Pb$_{2}$Mn (I4/mcm); r2SCAN (remark: not the ground state); total magnetization per formula unit 4.01 Bohr magnetons
MnSiO$_{3}$ (manganese metasilicate) (P2$_{1}$/c); B3LYP (remark: in its own antiferromagnetic order); total magnetic moment 0.00 μB per formula unit
HgCa$_{2}$N$_{2}$ (I4/mmm); r2SCAN+rVV10; net moment per formula unit 0.00 μB
In$_{2}$CoCa (Cmcm); r2SCAN; magnetic moment 0.00 μB/formula unit